Simulation summary

At the SevenNet-l3i5 (machine-learned potential) level, orthorhombic RbCs3Br4F4 (space group Amm2) shows a unit-cell volume of 766.0 Å³ and a number of formula units Z of 2.
According to r2SCAN+rVV10, Pb2AlTaO6 (space group R-3) has a cell volume V (hexagonal axes, Z = 6) of 919.8 Å³.
At the PBE0 level, orthorhombic hafnium oxide (space group Pnma) shows a unit cell volume (12 atoms) of 170.3 Å³.
At the PBEsol level, CuAu-ordered Ga0.5Al0.5N shows a volume of the unit cell (4 atoms) of 43.66 Å³.
At the r2SCAN level, MgZnO2 (space group P3m1) shows a unit cell volume of 47.23 Å³ and a number of formula units Z of 1.
According to PET-OMat-S (machine-learned potential), orthorhombic TiZrHf2O8 (space group Cmmm) has a volume of the conventional unit cell of 294.6 Å³ and a number of formula units Z of 2.
According to r2SCAN, orthorhombic Au3Pt2Pd3 (space group Immm) has a unit cell volume (16 atoms) of 254.7 Å³ and a volume per atom of 15.92 Å³.
According to r2SCANh, triclinic Ca16Ge15SiO48 (space group P-1) has a volume of the unit cell of 814.4 Å³ and a number of formula units Z of 1.
At the r2SCAN level, monoclinic Ca2N2Cl (space group C2/c) shows a conventional cell volume of 338.0 Å³, a number of atoms in the cell of 20 and a volume per atom of 16.90 Å³.
According to r2SCAN, BiRhTe (space group P21/c) has a cell volume of 294.1 Å³ and a number of formula units Z of 4.
At the r2SCAN level, monoclinic Sc8Se3S3 (space group C2/m) shows a conventional cell volume of 580.8 Å³, a number of formula units Z of 2 and a volume per atom of 20.74 Å³.
According to PBEsol, Sc4AsSbPBi (space group P2/m) has a unit-cell volume (Z = 1) of 177.7 Å³.
According to MACE-MPA-0 (machine-learned potential), Mg2LaCu (space group F-43m) has a conventional cell volume (Z = 4) of 371.0 Å³.
At the r2SCAN level, PaCoGe (space group F-43m) shows a volume of the conventional unit cell (12 atoms) of 228.1 Å³ and a volume per atom of 19.01 Å³.
At the PW91 level, hexagonal gallium nitride (space group P6_3/mmc) shows a cell volume V of 40.26 Å³, a number of atoms in the cell of 4 and a volume per atom of 10.07 Å³.
At the r2SCAN level, InRh4S8 (space group F-43m) shows a volume of the unit cell of 1031 Å³, a number of atoms in the cell of 52 and a volume per atom of 19.82 Å³.
According to PET-OMat-S (machine-learned potential), Fe5Pt6Mn (space group Cmmm) has a volume of the conventional unit cell (24 atoms) of 339.4 Å³.
According to r2SCAN+rVV10, orthorhombic Sn3CuO4 (space group Amm2) has a unit cell volume (Z = 2) of 270.5 Å³.
At the PBE level, rock-salt strontium sulfide (space group Fm-3m) shows a volume of the unit cell of 223.8 Å³, a number of atoms in the cell of 8 and a volume per atom of 27.98 Å³.
According to HSE06, monoclinic NbNd2KO6 (space group C2/m) has a unit cell volume (40 atoms) of 605.2 Å³.
According to PBEsol+D3(BJ), orthorhombic ordered In0.6Al0.4P0.6As0.4 (space group Imm2) has a unit cell volume of 481.2 Å³, a number of atoms in the cell of 20 and a volume per atom of 24.06 Å³.
At the PBE level, monoclinic potassium disilicate (space group Cc) shows a unit cell volume (108 atoms) of 1733 Å³ and a volume per atom of 16.05 Å³.
According to HISS, orthorhombic GaPdNb (space group Fmm2) has a unit cell volume of 183.9 Å³ and a number of atoms in the cell of 12.
According to r2SCAN, monoclinic Ta4Ge (space group P2) has a volume of the unit cell of 1063 Å³ and a number of atoms in the cell of 60.